DFT results

K2CaCdP2 (space group P-4m2) was studied in PBEsol (remark: doubtful), where its direction-averaged optical dielectric constant equals 7.105, its directionally averaged lattice thermal conductivity κL at 300 K equals 1.892 W/(m·K), its lattice thermal conductivity κ⊥ (normal to c) at 300 K equals 2.209 W/(m·K), its c-axis lattice thermal conductivity at 300 K equals 1.257 W/(m·K), its mean phonon thermal conductivity κph at 300 K, excluding phonon-isotope scattering equals 1.908 W/(m·K) and its directionally averaged long-wavelength refractive index equals 2.665.
MgCd₅HfO₈ (space group Immm) was studied in HLE16, where its direction-averaged optical dielectric constant equals 3.887 and its directionally averaged long-wavelength refractive index equals 1.972.
Rb₂NaAgTiS₄ (space group C222) (using the Rb₂NaAgTiSe₄ cell parameters) was studied in r2SCAN, where its direction-averaged optical dielectric constant equals 3.484 and its directionally averaged long-wavelength refractive index equals 1.867.
Within PBEsol+D3(BJ), Zn₃AsCl₂I (space group Pm) (remark: doubtful) is found to have a direction-averaged optical dielectric constant of 5.392 and a directionally averaged long-wavelength refractive index of 2.322.
Within PBEsol, Li₆Cl₂IBr₃ (space group P1) is found to have a direction-averaged optical dielectric constant of 2.863 and a directionally averaged long-wavelength refractive index of 1.692.
Within r2SCAN, Hg₃Al₃S₃I₂Br (space group P31m) is found to have a direction-averaged optical dielectric constant of 4.946 and a directionally averaged long-wavelength refractive index of 2.224.
AgGaSnO₄ (space group I-4) was studied in PBEsol (remark: doubtful), where its direction-averaged optical dielectric constant equals 4.668 and its directionally averaged long-wavelength refractive index equals 2.161.
SrLaAuSTe₂ (space group Cmcm) (ε_biax = +1.6% in the (001) plane, all other strains zero) was studied in r2SCAN (remark: doubtful), where its direction-averaged optical dielectric constant equals 8.163 and its directionally averaged long-wavelength refractive index equals 2.857.
K₃AlP₂ (space group Ibam) (+1.6% isotropic strain within the (001) plane) was studied in PBEsol (remark: doubtful), where its direction-averaged optical dielectric constant equals 6.059 and its directionally averaged long-wavelength refractive index equals 2.462.
Al₂NP (space group Pmc2₁) was studied in PBEsol (remark: doubtful), where its direction-averaged optical dielectric constant equals 7.908, its directionally averaged lattice thermal conductivity κL at 300 K equals 50.70 W/(m·K), its mean phonon thermal conductivity κph at 300 K, excluding phonon-isotope scattering equals 50.70 W/(m·K) and its directionally averaged long-wavelength refractive index equals 2.812.
Within AK13, Ba₂GaNbO₆ (space group Fm-3m) is found to have a direction-averaged optical dielectric constant of 4.641, a directionally averaged long-wavelength refractive index of 2.154 and an optical birefringence (extraordinary minus ordinary) of 0.000.
V₂MoO₈ (space group Cmm2) was studied in PBEsol (remark: doubtful), where its direction-averaged optical dielectric constant equals 6.430 and its directionally averaged long-wavelength refractive index equals 2.536.
Within PBEsol, NaHTe (space group P2₁/m) is found to have a direction-averaged optical dielectric constant of 4.942 and a directionally averaged long-wavelength refractive index of 2.223.
AuAsO2 (space group P21/m) (+1.6% biaxial strain in the (001) plane) was studied in PBEsol, where its direction-averaged optical dielectric constant equals 7.984 and its directionally averaged long-wavelength refractive index equals 2.825.
Within r2SCAN, CsK3H4 (space group I4/mmm) (at 4.5 GPa) is found to have a direction-averaged optical dielectric constant of 2.904, a directionally averaged long-wavelength refractive index of 1.704 and an optical birefringence (extraordinary minus ordinary) of -0.011.
Within r2SCAN+D3(BJ), Ba₂SrZn₃O₆ (space group C2) is found to have a direction-averaged optical dielectric constant of 3.811 and a directionally averaged long-wavelength refractive index of 1.952.